Computed values

- potassium mercury manganese chloride KHgMn2Cl8 (P-1): r2SCAN+U+rVV10 bandgap calculated with spin–orbit coupling (SOC) 0.00 eV
- MgGa2Te2Se2 (P1): r2SCAN+rVV10 largest phonon frequency in the Brillouin zone 303 cm-1, ωLO,max at Γ 303 cm-1, arithmetic mean of the phonon frequencies 153 cm-1, equivalent Debye temperature for the first phonon frequency moment 294 K, maximum phonon gap 21 cm-1, E_ZPE 28.5 meV per atom
- Th3Sb4 (I-43d): HSE06 + spin-orbit coupling S_undoped(300 K) with DOS scattering -118 μV/K, S_undoped(600 K) with DOS scattering -97 μV/K, S_undoped(900 K) with DOS scattering -78 μV/K
- manganese tin fluoride MnSnF4 (P-1): HSE06 hybrid DFT magnitude of the largest Mn magnetic moment within atomic spheres 4.26 μ_B
- tungsten aluminum boride WAlB (Cmcm), (170) slab: r2SCAN meta-GGA electron work function 4.43 eV
- cesium thallium silver bromide Cs2TlAgBr6 (Fm-3m): HSE06 hybrid DFT atomic volume 35.4 Å³/atom
- Ba3Zn2Ga intermetallic (C2/c): r2SCAN meta-GGA cohesive energy per atom 2.27 eV per atom, D_calc 4.92 g/cm³
- kesterite Cu2BeSnSe4, nickel interstitial (Ni(i)): r2SCAN, against HSE06's band edges donor level below the CBM 0.61 eV, deepest defect level measured from the nearest band edge 0.59 eV
- sodium lutetium copper phosphide NaLuCu2P2 (P-3m1): r2SCAN meta-GGA Vzz(P) -0.86 ×10²¹ V/m², electric field gradient asymmetry η at the phosphorus nucleus 0.00
- HfWCr intermetallic (Imma): r2SCAN meta-GGA density of states at the Fermi level with spin-orbit coupling 0.41 per eV per atom, E_coh (SOC) 5.72 eV per atom
- delafossite AgRhO2: r2SCAN meta-GGA mean linear expansion coefficient α at 1000 K 8.0 10⁻⁶/K, mean linear expansion coefficient α at 1300 K 8.1 10⁻⁶/K
- perovskite GdVO3, neutral vacancy on the oxygen sublattice (v(O)), site 8d at 0.19 0.55 0.7, O-rich: r2SCAN+U formation enthalpy 6.34 eV
- gallium titanium iodide GaTiI4 (C2/m): r2SCAN+U+rVV10 shifted to the HSE06 gap computed energy difference ΔE (absorption onset minus band gap) 0.31 eV, direct absorption onset at α = 10 μm⁻¹ 1.63 eV, theoretical maximum power conversion efficiency of a 0.5 μm thick solar cell from direct absorption 19.9 %
- rhombohedral AgTaO3 (R3c), positive charge carriers (holes): HSE06 + spin-orbit coupling Seebeck coefficient S at T = 900 K and doping concentration 1e+18 cm⁻³ 896 μV/K, Seebeck coefficient S at T = 900 K and doping concentration 1e+19 cm⁻³ 698 μV/K, Seebeck coefficient S at T = 900 K and doping concentration 1e+20 cm⁻³ 500 μV/K, Seebeck coefficient S at T = 900 K and doping concentration 1e+21 cm⁻³ 302 μV/K
- BaAlGeH (P3m1): r2SCAN meta-GGA largest electro-optic tensor element rij 7.37 pm/V, maximum electro-optic figure of merit n³r 245 pm/V, maximum electro-optic figure of merit n³r/ε (ε along the field) 13.8 pm/V
- Rb2OsBr4Cl2 (C2/m), Mössbauer hyperfine parameters of 189Os: r2SCAN+rVV10 isomer shift δ at the Os site referred to the iridium-189 source 1.02 mm/s